Calculated properties

Crystal, Space group, Method, Formation energy [eV/atom]
Ag3Cu3Sn2, P-6m2, PBEsol, 0.04